At the DFT (r2SCAN) level, SrAuScS$_3$ (space group P2$_1$/m) (600 K) shows a median speed of heat-carrying phonons along the highest-κ direction of 1.6 km/s and a median phonon scattering time for heat-carrying modes in the direction of best heat conduction of 2.3 ps.